crystal, symmetry, theory, volume-normalised absorption cross-section of a small spherical particle in water over 400–700 nm [μm²/μm³], volume-normalised absorption cross-section of a small spherical particle in water over 700–1350 nm [μm²/μm³]
Pd3PtAg2, P21/m, r2SCAN, 19, 4.0
YAg2Al2, P4/nmm, r2SCAN, 24, 5.1
Zr3Cu2, I4/mmm, r2SCAN, 14, 5.3
Fe8Sn, I4/mmm, r2SCAN, 17, 5.5
YTiAl4, F-43m, r2SCAN, 11, 3.4
Mg2Au8In, Immm, r2SCAN, 21, 2.3
RhAl5, Pmma, r2SCAN, 9.3, 3.2
Th6Mn23-type Yb6Fe23, -, r2SCAN, 15, 5.5